Calculated properties

With r2SCAN, we obtain for Heusler ScCu2Al a total spin moment of 0.00 μB/formula unit.
With r2SCAN+rVV10, we obtain for Rb2AgVS4 (rubidium silver vanadium sulfide) (Fddd) a total spin moment of 0.00 μB/formula unit.
Calculations on Ra4Nb6O13 (radium niobium oxide) (I4/mmm) with r2SCAN yield a total spin moment of 0.00 μB/formula unit.
Calculations on intermetallic Mn3Sn (Fm-3m) with rVV10 (remark: not the ground state; doubtful) yield a total spin moment of 1.00 μB/formula unit.
Calculations on BaNiBiO6 (P312) with r2SCAN (remark: another spin order may be lower) yield a total spin moment of 1.00 μB/formula unit.
Calculations on half-Heusler LiAlGe with r2SCAN yield a total spin moment of 0.00 μB/formula unit.
Calculations on AgInTeSe (I212121) with r2SCAN+rVV10 yield a total spin moment of 0.00 μB/formula unit.
Calculations on Ni5GeO4(BO3)2 (Pnma) with r2SCAN+U yield a total spin moment of 0.00 μB/formula unit.
With r2SCAN, we obtain for CdIn32Sn8S31 (cadmium indium tin sulfide) (P1) a total spin moment of 0.00 μB/formula unit.
Calculations on MgRu2Te5 (magnesium ruthenium telluride) (Pmn21) with r2SCAN+rVV10 yield a total spin moment of 0.00 μB/formula unit.
With PBEsol, we obtain for Sr2RuSnO6 (strontium ruthenium tin oxide) (P4/mcc) (remark: another spin order may be lower) a total spin moment of 1.98 μB/formula unit.
Calculations on Ag2IrF6 (silver iridium fluoride) (C2/m) with r2SCAN yield a total spin moment of 1.00 μB/formula unit.
Calculations on ZrSnSe4 (Imm2) with r2SCAN+rVV10 yield a total spin moment of 0.00 μB/formula unit.
With r2SCAN, we obtain for Cs2Zn3Nb2S9 (cesium zinc niobium sulfide) (P1) a total spin moment of 0.00 μB/formula unit.
With optB86b-vdW, we obtain for corundum-type V2O3 (R-3c) (remark: in its own antiferromagnetic order) a total spin moment of 0.00 μB/formula unit.
Calculations on HfCu6Ga4Al2 (Immm) with PBEsol yield a total spin moment of 0.00 μB/formula unit.
Calculations on Ga3Si4S3 (P-3m1) with r2SCAN+rVV10 yield a total spin moment of 0.00 μB/formula unit.
With r2SCAN, we obtain for intermetallic Pd2Au2Al (I4/mmm) a total spin moment of 0.00 μB/formula unit.
Calculations on KNaO (Fddd) with HSE06 yield a total spin moment of 0.00 μB/formula unit.
With r2SCAN, we obtain for Sr5Co2V3O14 (strontium cobalt vanadium oxide) (P-3m1) (remark: another spin order may be lower) a total spin moment of 4.99 μB/formula unit.
Calculations on Cu8Cd15ZnIn7BS32 (P1) with r2SCANh yield a total spin moment of 0.00 μB/formula unit.
Calculations on erbium monosilicide (Pnma) with r2SCAN+rVV10 (remark: 4f moments left out) yield a total spin moment of 0.00 μB/formula unit.
Calculations on MnFeB3 (manganese iron boride) (Cmcm) with r2SCAN (remark: other calculations of this phase find no net moment) yield a total spin moment of 4.02 μB/formula unit.
Calculations on intermetallic Fe2PtPd (I4/mmm) with optB88-vdW (remark: another spin order may be lower) yield a total spin moment of 6.66 μB/formula unit.